Computed values

HSE06 gives a Sn atom occupying a Si lattice site (6-fold site) in rhombohedral Ni3Si4 (space group #166) (1 in 16) a DOS within ~0.4 eV of E_F of 0.237 states/eV per atom.

r²SCAN+U predicts that trigonal Ti2OF5 (space group #154) has a calculated energy band gap of 0.60 eV.

r2SCAN gives triclinic Zr4Ir12B15 (space group #2) a resistivity–mean free path product along the worst axis of 115 ×10⁻¹⁶ Ω m².

r²SCAN with HSE06 band edges gives a vacancy on the Rb sublattice in tetragonal Rb2NaHoF6 (space group #87) (in the growth that favours it most) (remark: further charges may be stable) a defect formation energy with E_F halfway between the VBM and CBM of -0.80 eV.

r2SCAN gives orthorhombic LaPtIn2 (space group #63) a V_zz(La) of 12.7 ×10²¹ V/m², a La-site field-gradient asymmetry parameter of 0.57, an abs(C_Q) for La of 63.1 MHz, a frequency of the uppermost La NQR line of 13.1 MHz, a V_zz(In) of 8.48 ×10²¹ V/m² and an In-site field-gradient asymmetry parameter of 0.17.

r2SCAN predicts that monoclinic VO2 (vanadium dioxide) (space group #12) has a shear modulus G of 74 GPa and a Young's modulus of elasticity of 196 GPa.

r²SCAN with HSE06 band edges gives an Y atom occupying a Ba lattice site in orthorhombic Ba2CaF6 (space group #71) a ZPL (h⁺ capture at q = 0) of 7.83 eV, a relaxation energy E_rel (hole capture, initial charge 0) of 2.40 eV, a peak photon energy emitted if hole capture by the 0 charge state is radiative of 5.43 eV and a PL FWHM (300 K, hole capture, initial charge 0) of 0.86 eV.

r2SCAN gives monoclinic Ca2Rh2Zn3Ga (space group #8) a shear modulus G of 27.0 GPa, a Young's modulus of elasticity of 71.4 GPa, a Poisson ratio (ν) of 0.32, a density ρ of 6.13 g cm⁻³, a bulk modulus B of 64.7 GPa and an A_U of 0.81.

r2SCAN predicts that tetragonal CoPdSn4 (space group #123) has a magnetic moment per atom of 0.00 μB/atom.

r2SCAN predicts that Ca2Ga2Sn2O9 (space group Pbcn) has a B_0 of 127 GPa.

r²SCAN+rVV10 gives monoclinic Cs2Cu2PaSe4 (space group #12) a V_zz(Cs) of -8.97 ×10²¹ V/m², a Cs-site field-gradient asymmetry parameter of 0.01, an abs(C_Q) for Cs of 0.744 MHz, a frequency of the uppermost Cs NQR line of 0.159 MHz, a V_zz(Cu) of -1.44 ×10²¹ V/m² and a Cu-site field-gradient asymmetry parameter of 0.87.

r2SCAN predicts that triclinic Ba3Al2(PO4)4 (space group #2) has a number of electrons in occupied 2p states per O atom of 5.1 and an occupied O 2p band centre relative to the VBM of -2.64 eV.

r2SCAN gives LaRh2Sb (space group R-3m) a B_0 of 96 GPa.

r2SCAN predicts that Tl2Au4S3 (space group Pmmn) (at 300 K) has a κ_L,a of 0.78 W/(m K), a LTC along the b-axis of 0.29 W/(m K) and a κ_L,c of 0.36 W/(m K).

r2SCAN gives orthorhombic Ag2Au6Ga (space group #71) a calculated energy band gap of 0.00 eV.

r²SCAN+rVV10 gives Hg4ZnTe5 (space group R3m) a N(E_F) including spin-orbit coupling of 0.00 per eV per atom.

r2SCAN predicts that NdAuSn (space group P63/mmc) has a bare Drude plasma energy of 2.49 eV, a lowest principal unscreened plasma frequency of 1.66 eV, a lowest bulk plasmon energy of 12.19 eV, a plasmonic quality factor −ε_1/ε_2 at 633 nm of 0.20, an α_s (opaque sample) of 47 % and a visible light transmittance of a 10 nm film of 33 %.

r²SCAN+rVV10 predicts that C4H4Al2Br6N2 (space group P21/c) has a number of electrons in occupied 1s states per H atom of 0.6, an occupied H 1s band centre relative to the VBM of -6.10 eV, a number of electrons in occupied 4p states per Br atom of 5.4 and an occupied Br 4p band centre relative to the VBM of -1.17 eV.

r2SCAN gives Sm2O2Se (space group P-3m1) a strongest IR peak position of 342 cm⁻¹, an integrated intensity of the strongest infrared absorption band of 2058 km/mol, a sum of infrared (IR) band intensities of 3639 km/mol and a highest infrared-active longitudinal optical mode frequency of 545 cm⁻¹.

r2SCAN predicts that orthorhombic Ca2Co3Rh2B4 (space group #69) has a perceptual lightness L* of 77, a colour parameter a* of 0.00, a b* of 5 and a CIE 1976 a,b chroma of 5.

r2SCAN predicts that Mg2PdAg (space group P4/mmm) has a volume-normalised absorption cross-section of a small spherical particle in water over 400–700 nm of 28 μm²/μm³ and a volume-normalised absorption cross-section of a small spherical particle in water over 700–1350 nm of 1.0 μm²/μm³.

r2SCAN predicts that monoclinic SrBiGaO5 (space group #15) has a Fröhlich coupling constant α for electrons of 2.04, an electron polaron stabilization energy of 85 meV, an e⁻ polaron eff. mass of 0.56 m_0 and an effective longitudinal optical phonon frequency of 41 meV.

HSE06 predicts that monoclinic Yb2TaN3 (space group #15) has a calculated direct band gap of 1.25 eV.

r2SCAN gives hexagonal TaRuP (space group #189) a net spin moment μ_S from a spin-orbit calculation of 0.22 μB per formula unit.